Calculated properties

YAsSe in Pnma was studied in DFT-r2SCAN, where its bulk modulus B$_{0}$ equals 79 GPa.
Within DFT-r2SCAN, CuNi$_{8}$F$_{24}$ in P1 is found to have a bulk modulus B$_{0}$ of 59 GPa.
FePt$_{2}$SbO$_{8}$ in Immm was studied in r2SCAN+U, where its bulk modulus B$_{0}$ equals 234 GPa.
BaCdO$_{2}$ in P3$_{1}$21 was studied in DFT-r2SCAN, where its bulk modulus B$_{0}$ equals 75 GPa.
Within DFT-r2SCAN, ScSn$_{2}$ in I4$_{1}$/amd is found to have a bulk modulus B$_{0}$ of 69 GPa.
Within rev-vdW-DF2, InSe (indium monoselenide) in Cm is found to have a bulk modulus B$_{0}$ of 26 GPa. In the lab, InSe (γ, R3m) shows a bulk modulus of 24 GPa (single crystal, single-crystal XRD).
EuPd$_{2}$Al$_{3}$ in P6/mmm was studied in DFT-r2SCAN, where its bulk modulus B$_{0}$ equals 105 GPa.
Within DFT-r2SCAN, CaSc$_{2}$AlO in P4/mmm is found to have a bulk modulus B$_{0}$ of 88 GPa.